Rb2MgGeBr6 (P21/c) by r2SCAN+rVV10 -> formation energy -1.51 eV/atom
LaAsSe (#62) by r2SCAN+rVV10 -> formation energy -1.80 eV/atom
W2CSi (#187) by r²SCAN -> formation energy 0.02 eV/atom
Li2InSb (#225) by HSE -> formation energy -0.43 eV/atom
Rb2TaF7 (#59) by r²SCAN -> formation energy -3.46 eV/atom
NaHg2O2Cl (#66) by r2SCAN+rVV10 -> formation energy -0.99 eV/atom
Ta4ReNi4Os (#99) by GGA-PBE -> formation energy -0.35 eV/atom
CsNiO2 (#12) by r²SCAN -> formation energy -1.33 eV/atom
Sc2Au2InBi (#122) by GGA-PBE -> formation energy -0.65 eV/atom
SrGeTeO6 (#149) by r²SCAN -> formation energy -1.97 eV/atom
Y2MnPd3Si4 (P-4m2) by r²SCAN -> formation energy -0.90 eV/atom
MgTi3N4 (#65) by r²SCAN -> formation energy -1.74 eV/atom
Ag2MnF6 (P-3m1) by GGA-PBE -> formation energy -1.76 eV/atom
MgRh4Ir4 (I4/mmm) by GGA-PBEsol -> formation energy -0.04 eV/atom
Ta2W (I4/mmm), no spin by r²SCAN -> formation energy -0.08 eV/atom
CrMoCl6 (#148) by GGA-PBE -> formation energy -0.93 eV/atom